Calculations on the barium strontium molybdenum oxide BaSrMo₂O₈ (Pm) with DFT-r2SCAN yield a formation energy from the elements of -2.69 eV atom⁻¹.